## FeO (C2/m)
r2SCAN+U results
μ_0M_s: 0.00 T
energy change from FM to the most stable non-FM ordering: -37.7 meV per magnetic atom

## Ni2CsF6 (Fd-3m)
r2SCAN+U results
μ_0M_s: 0.27 T
modulus of the electron spin polarization P(E_F): 100 %
energy change from FM to the most stable non-FM ordering: 28 meV per magnetic atom

## MoNa2SiF6 (Fm-3m)
HSE06 results
μ_0M_s: 0.00 T

## RuUKO6 (F-43m)
r2SCAN results
μ_0M_s: 0.00 T
energy change from FM to the most stable non-FM ordering: -92.1 meV per magnetic atom

## ferric oxide (Cmce)
r2SCAN+U results
μ_0M_s: 0.00 T
energy change from FM to the most stable non-FM ordering: -274 meV per magnetic atom
expt.: Fe2O3 (γ (maghemite, defect spinel), Fd-3m): saturation magnetisation 0.511 T

## AlMnSc (P4_122)
r2SCAN results
μ_0M_s: 0.00 T
modulus of the electron spin polarization P(E_F): 0.0 %

## InAu2Pa2 (P4/mbm)
r2SCAN results
μ_0M_s: 0.00 T
modulus of the electron spin polarization P(E_F): 0.0 %

## FeCoLa2O6 (C2/m)
r2SCAN+U results
μ_0M_s: 0.50 T
energy change from FM to the most stable non-FM ordering: 31 meV per magnetic atom

## CuMnF4 (C2/m)
r2SCAN+U results
μ_0M_s: 0.63 T
energy change from FM to the most stable non-FM ordering: -62.8 meV per magnetic atom

## Ba3Co3O8 (P-3m1)
r2SCAN+U results
μ_0M_s: 0.39 T
energy change from FM to the most stable non-FM ordering: -182 meV per magnetic atom

## iron tetrafluoride (Fdd2)
r2SCAN+U results
μ_0M_s: 0.00 T
energy change from FM to the most stable non-FM ordering: -9.5 meV per magnetic atom